Simulation summary

With GGA-PBEsol, we obtain for SeTe5Zn6 (#146) a cell volume (hexagonal axes, 36 atoms) of 969.2 Å³ and a volume per atom of 26.92 Å³.